Calculated properties

Compound & Symmetry & Functional & Remark & ΔE$_f$ [eV per atom] \\
\hline
PtAlNi intermetallic & P3m1 & r2SCAN+rVV10 & doubtful: it includes the strain energy of another functional's geometry & -0.4 \\